Simulation summary

At the DD-r2SCANH level, Mg2BN2F in R-3m shows a difference between the lowest direct and fundamental band gaps (E$_{dir}$ − E$_g$) in DD-r2SCANH of 0.00 eV.
According to DD-r2SCANH with spin-orbit coupling, Zr$_2$O$_3$(OH)$_2$ in No. 14 has a difference between the lowest direct and fundamental band gaps (E$_{dir}$ − E$_g$) in DD-r2SCANH of 0.00 eV.